DFT results

Compound & Symmetry & System & Method & Remark & Result & experiment \\
\hline
tetragonal AlPS$_{4}$ & P-42c, tetragonal & - & r2SCAN+rVV10 & - & max. phonon frequency 599 cm⁻¹; frequency of the highest longitudinal optical (LO) mode at the Γ point 599 cm⁻¹; average phonon frequency 291 cm⁻¹; Debye temperature θ$_{D}$ from the average phonon frequency 558 K; largest phonon DOS gap 26 cm⁻¹; zero-point vibrational energy (ZPVE) 54.1 meV/atom & - \\
hafnon (HfSiO$_{4}$) & - & Al-F pair (AlSi–FO) & HSE06 & Al_Si–F_O(-2) has rearranged away from the named sites; the host may rearrange around Al_Si–F_O(-2) & metastable (−/2−) CTL above the VBM 5.80 eV; metastable (−/2−) CTL below the CBM 1.44 eV & - \\
Pt(001)/CaO(001) interface & - & - & r2SCAN+rVV10 with HSE06 band edges & - & electron barrier height 3.33 eV & - \\
tetragonal HfGeTe & P4/nmm, tetragonal & - & r2SCAN+D4 & - & density ρ 9.03 g/cm3; energy above the lowest-energy combination of other phases -30 meV/atom; total DOS at the Fermi energy 0.20 per eV per atom & density = 9.88 g/cm³ (tetragonal, X-ray density) \\